Calculated properties

D03 Ta3W | r2SCAN (remark: doubtful) | reflectance at 589 nm: 45.53 %